| crystal | space group | case | theory | remark | energy of substitution [eV] |
|---|---|---|---|---|---|
| Hf4ZrC4N | R3m | Sn substituting for Zr, 1 in 4 | BEEF-vdW | doubtful: it includes the strain energy of another functional's geometry | 5.7 |
| orthorhombic CdHg2S2Se | Cmc2_1 | phosphorus on the sulfur site (P_S), 1-in-12 replacement | r2SCAN+SOC | doubtful: it includes the strain energy of another functional's geometry | 1.6 |
| thortveitite-type scandium pyrogermanate | C2/m | titanium on the germanium site (Ti_Ge), 1-in-6 replacement | r2SCAN | - | -4.4 |
| monoclinic ordered In0.125Al0.875N | Pm | arsenic on the nitrogen site (As_N) (site 5 of 8), 1-in-16 replacement | PBEsol | - | 5.3 |
| orthorhombic Ca5Ge3O | Fmmm | indium on the germanium site (In_Ge) (site 3 of 3), 1-in-12 replacement | PET-MAD-S 1.6 (machine-learned potential) | - | 0.6 |
| orthorhombic IrPTe | Pca2_1 | selenium on the phosphorus site (Se_P), 1-in-8 replacement | MS1 | doubtful: it includes the strain energy of another functional's geometry | 1.2 |
| monoclinic YSeO3F | P2_1/c | sulfur on the selenium site (S_Se), 1-in-4 replacement | r2SCAN+rVV10 | - | -1.1 |
| tetragonal LaYIn6 | P4/mmm | thallium on the indium site (Tl_In) (next to 8 In, 2 La and 2 Y), 1-in-24 replacement | PBEsol | - | 0.2 |
| tetragonal Pt3Al | P4/mbm | tungsten on the platinum site (W_Pt) (site 3 of 3), 1-in-24 replacement | r2SCAN | - | 1.4 |
| Ti5MnIr6 | Immm | V substituting for Ti (next to 8 Ir), 1 in 10 | HSE06 | doubtful: it includes the strain energy of another functional's geometry | 1.0 |
| Cu2ZnSiS2Te2 | Fmm2 | Cl substituting for S, 1 in 8 | r2SCAN | - | 0.7 |
| trigonal Ta2Nb4C3N3 | P-3m1 | sulfur on the nitrogen site (S_N) (next to 6 Ta), 1-in-12 replacement | AM05 | doubtful: it includes the strain energy of another functional's geometry | 2.4 |
| monoclinic HfSn3S2Se6 | P2/m | phosphorus on the sulfur site (P_S), 1-in-4 replacement | vdW-DF2 | doubtful: it includes the strain energy of another functional's geometry | 1.8 |
| rhombohedral Sr2SnI6 | R-3m | bismuth on the tin site (Bi_Sn), 1-in-4 replacement | r2SCAN+D3(BJ) | - | 1.2 |
| La2Ni2GeSi | P4mm | Zn substituting for Si, 1 in 4 | HSE06 | - | 1.1 |
| monoclinic Ti2TaNbO8 | Cm | nitrogen on the oxygen site (N_O) (site 1 of 8), 1-in-32 replacement | MACE-MPA-0 (machine-learned potential) | - | 2.3 |
| PbZr3O7 | P21/m | F substituting for O (site 6 of 7), 1 in 28 | r2SCAN+rVV10 | doubtful: it includes the strain energy of another functional's geometry | 1.8 |
| rhombohedral MgLa2SiO6 | R-3 | gallium on the magnesium site (Ga_Mg), 1-in-7 replacement | r2SCAN | doubtful | 4.9 |
| orthorhombic cesium calcium iodide (CsCaI3) | Cmcm | selenium on the iodine site (Se_I) (5-fold site), 1-in-18 replacement | r2SCAN | - | 2.0 |
| HfCuAl5 | P4/mmm | Mn substituting for Cu, 1 in 4 | vdW-DF2 | doubtful: it includes the strain energy of another functional's geometry | -1.5 |
| monoclinic ordered In0.75Al0.25Sb | Cm | bismuth on the antimony site (Bi_Sb) (site 6 of 8), 1-in-16 replacement | r2SCAN | - | 0.4 |
| orthorhombic SrPd12 | Immm | silver on the palladium site (Ag_Pd) (site 2 of 3), 1-in-24 replacement | r2SCAN | - | -0.3 |